Computed values

| Crystal | Method | Remark | κ at room temperature in the Allen-Feldman model [W/m-K] | Heat diffusivity at room temperature [mm²/s] |
|---|---|---|---|---|
| amorphous Hf54Y24Al11Ti11 oxide | r2SCAN+rVV10 | a learned potential made the glass; this method failed its lab check; its conductivities tend to be low | 0.851 | 0.341 |
| hafnium zirconium oxide glass (Hf0.59Zr0.41O2) | r2SCAN+rVV10 | a learned potential made the glass; this method failed its lab check; its conductivities tend to be low | 0.896 | 0.353 |
| HfTiSiOx glass (Hf:Ti:Si = 77:12:11) | r2SCAN+rVV10 | a learned potential made the glass; this method failed its lab check; its conductivities tend to be low | 0.801 | 0.325 |
| Al0.76Hf0.24Ox glass | r2SCAN+rVV10 | a learned potential made the glass; this method failed its lab check; its conductivities tend to be low | 1.08 | 0.437 |
| Te0.85Ge0.15 glass | r2SCAN+rVV10 | a learned potential made the glass; this method failed its lab check; its conductivities tend to be low | 0.130 | 0.115 |
| Al0.92Si0.08Ox glass | r2SCAN+rVV10 | a learned potential made the glass; this method failed its lab check; its conductivities tend to be low | 1.55 | 0.622 |
| Si0.6Ca0.3Al0.1O1.65 glass | r2SCAN+rVV10 | a learned potential made the glass; this method failed its lab check; its conductivities tend to be low | 0.827 | 0.423 |
| amorphous Hf59Al24Ta17 oxide | r2SCAN+rVV10 | a learned potential made the glass; this method failed its lab check; its conductivities tend to be low | 0.816 | 0.327 |
| amorphous Si90Al10 oxide | r2SCAN+rVV10 | a learned potential made the glass; this method failed its lab check; its conductivities tend to be low | 0.934 | 0.556 |
| silicon lanthanum aluminum oxynitride glass (Si0.82La0.12Al0.06O0.801N0.739) | r2SCAN+rVV10 | a learned potential made the glass; this method failed its lab check; its conductivities tend to be low | 0.953 | 0.481 |
| Si0.63Ge0.25Zr0.12Ox glass | r2SCAN+rVV10 | a learned potential made the glass; the cells have voids; this method failed its lab check; its conductivities tend to be low | 0.691 | 0.394 |
| SiBCH glass (atomic ratio Si:B:C:H = 12:10:46:32, 2.359 g/cm3) | r2SCAN+rVV10 | a learned potential made the glass; this method failed its lab check; its conductivities tend to be low | 1.04 | 0.495 |
| Si0.88Ti0.07Al0.05Ox glass | r2SCAN+rVV10 | a learned potential made the glass; this method failed its lab check; its conductivities tend to be low | 0.927 | 0.548 |
| amorphous Si51Sr30Zr19 oxynitride with 19% N | r2SCAN+rVV10 | a learned potential made the glass; this method failed its lab check; its conductivities tend to be low | 0.653 | 0.330 |
| Te0.3S0.25Se0.25Ge0.2 glass | r2SCAN+rVV10 | a learned potential made the glass; this method failed its lab check; its conductivities tend to be low | 0.131 | 0.108 |
| Ge0.5Se0.24As0.17S0.09 glass | r2SCAN+rVV10 | a learned potential made the glass; this method failed its lab check; its conductivities tend to be low | 0.228 | 0.149 |
| silicon yttrium boron oxynitride glass (Si0.77Y0.18B0.05O0.884N0.667) | r2SCAN+rVV10 | a learned potential made the glass; this method failed its lab check; its conductivities tend to be low | 0.891 | 0.456 |
| Se0.55Te0.26Ge0.19 glass | r2SCAN+rVV10 | a learned potential made the glass; this method failed its lab check; its conductivities tend to be low | 0.127 | 0.104 |
| amorphous Hf60Zr28Si12 oxide | r2SCAN+rVV10 | a learned potential made the glass; this method failed its lab check; its conductivities tend to be low | 0.841 | 0.336 |
| indium gallium tin oxide glass (Ga/(In+Ga+Sn) = 0.29, Sn/(In+Ga+Sn) = 0.08) | r2SCAN+rVV10 | a learned potential made the glass; this method failed its lab check; its conductivities tend to be low | 0.786 | 0.314 |
| Ti0.54Bi0.46O1.77 glass | r2SCAN+rVV10 | a learned potential made the glass; this method failed its lab check; its conductivities tend to be low | 0.736 | 0.318 |
| amorphous Si68B17La15 oxide | r2SCAN+rVV10 | a learned potential made the glass; this method failed its lab check; its conductivities tend to be low | 0.683 | 0.395 |
| Hf0.41Zr0.32Al0.27O1.86 glass | r2SCAN+rVV10 | a learned potential made the glass; this method failed its lab check; its conductivities tend to be low | 0.921 | 0.362 |
| Si0.36Al0.35Hf0.29O1.82 glass | r2SCAN+rVV10 | a learned potential made the glass; this method failed its lab check; its conductivities tend to be low | 0.786 | 0.359 |
| Ta0.63Al0.24La0.13O2.13 glass | r2SCAN+rVV10 | a learned potential made the glass; this method failed its lab check; its conductivities tend to be low | 0.691 | 0.312 |
| Se0.45Sb0.19Ge0.18Te0.18 glass | r2SCAN+rVV10 | a learned potential made the glass; this method failed its lab check; its conductivities tend to be low | 0.139 | 0.110 |
| amorphous Si93Ca7 oxynitride with 18% N | r2SCAN+rVV10 | a learned potential made the glass; this method failed its lab check; its conductivities tend to be low | 0.927 | 0.527 |
| arsenic-tellurium glass (40 at.% As and 60 at.% Te) | r2SCAN+rVV10 | a learned potential made the glass; this method failed its lab check; its conductivities tend to be low | 0.130 | 0.106 |
| aluminum silicon oxynitride glass (Al0.85Si0.15O0.63N0.63) | r2SCAN+rVV10 | a learned potential made the glass; this method failed its lab check; its conductivities tend to be low | 1.50 | 0.635 |
| Sn0.47In0.44W0.09O1.87 glass | r2SCAN+rVV10 | a learned potential made the glass; this method failed its lab check; its conductivities tend to be low | 0.746 | 0.310 |
| amorphous Hf62Mg17Zr15Si6 oxynitride with 11% N | r2SCAN+rVV10 | a learned potential made the glass; this method failed its lab check; its conductivities tend to be low | 0.797 | 0.322 |
| zirconium lanthanum oxynitride glass (Zr0.79La0.21O1.599N0.198) | r2SCAN+rVV10 | a learned potential made the glass; this method failed its lab check; its conductivities tend to be low | 0.902 | 0.379 |